1. ZrAu2 (I4/mmm): PBE+D3 cell volume V 110.3 Å³, number of formula units Z 2
2. Ni2RhS4 (Imma): r2SCAN+rVV10 cell volume V 429.5 Å³, number of formula units Z 4
3. BiScF6 (R-3): DFT-r2SCAN cell volume V (hexagonal axes) 421.7 Å³, number of atoms in the cell 24
4. GeSc4Te7 (P-3m1): rev-vdW-DF2 cell volume V (Z = 1) 350.1 Å³
5. rutile-type ZrO2 (P42/mnm): DFT-PBE cell volume V 78.51 Å³, number of formula units Z 2
6. AtCl3 (Cmc21): PET-MAD-S 1.6+D3(BJ) (machine-learned potential) cell volume V 491.3 Å³, number of atoms in the cell 16
7. NiSO3F (P21/c): PBE+U cell volume V (24 atoms) 308.9 Å³, volume per atom 12.87 Å³
8. alpha-AlO(OH): DFT (LDA) cell volume V 113.3 Å³, number of formula units Z 4
9. BaMg3 (Pmmm): PET-OMat-S (machine-learned potential) cell volume V 126.3 Å³, number of atoms in the cell 4
10. Tl3PS4 (P63): DFT-r2SCAN cell volume V 482.1 Å³, number of formula units Z 2
11. HgFI (P-4m2): PBE+D3(BJ) cell volume V 160.4 Å³, number of atoms in the cell 6
12. Ba2MnB6O12 (R-3): PBE+U cell volume V (hexagonal axes, 63 atoms) 774.3 Å³
13. Pb3BiGaZrTi2O12 (P42mc): DFT-r2SCAN cell volume V 532.4 Å³, number of formula units Z 2
14. C54 TiSi2 (Fddd): DFT-PBE cell volume V 339.0 Å³, number of atoms in the cell 24
15. Ge4SSe6Te (P3m1): r2SCAN+D3(BJ) cell volume V 276.2 Å³, number of formula units Z 1
16. cubic Ag3PO4: DFT-r2SCAN cell volume V 217.9 Å³, number of formula units Z 2
17. SnGeSb2Te5 (Cm): DFT-PBEsol cell volume V (Z = 2) 559.2 Å³
18. In4NP2As (Pm): DFT-r2SCAN cell volume V 187.5 Å³, number of formula units Z 1
19. In3Ga3Sb2P4 (Cm): PET-MAD-S 1.6 (machine-learned potential) cell volume V (24 atoms) 612.1 Å³
20. AgBiP2Se6 (R-3): r2SCAN+D3 cell volume V (hexagonal axes) 1537 Å³, number of atoms in the cell 60
21. ZrW7 (Im-3m): DFT-r2SCAN cell volume V 262.4 Å³, number of formula units Z 2
22. Pb6As2PI3 (C2/m): r2SCAN+rVV10 cell volume V (24 atoms) 771.6 Å³
23. MnP-type RhSi: r2SCAN+rVV10 cell volume V (8 atoms) 108.5 Å³
24. C14H24Pb2 (C2/m): r2SCAN+D3(BJ) cell volume V 866.1 Å³, number of formula units Z 2, volume per atom 10.83 Å³
25. β-W: DFT-PBEsol cell volume V 127.4 Å³, number of atoms in the cell 8
26. Ni2Co3RuSi4 (C2/m): DFT-PBEsol cell volume V 471.4 Å³, number of formula units Z 4
27. KCu2InCl6 (R-3): r2SCAN+rVV10 cell volume V (hexagonal axes) 766.8 Å³, number of atoms in the cell 30, volume per atom 25.56 Å³
28. Ba3Ta5O15 (P4/mbm): r2SCANh cell volume V 631.6 Å³, number of atoms in the cell 46, volume per atom 13.73 Å³
29. Ag2ZnSiO4 (Pc): DFT-r2SCAN cell volume V (16 atoms) 207.8 Å³
30. RbKAs2F8 (C2): DFT-r2SCAN cell volume V 427.9 Å³, number of formula units Z 2
31. La5Os2O12 (C2/m): DFT-r2SCAN cell volume V 576.5 Å³, number of atoms in the cell 38, volume per atom 15.17 Å³
32. monoclinic ferrocene (C10H10Fe): HSE06+D3(BJ) cell volume V 379.8 Å³, number of formula units Z 2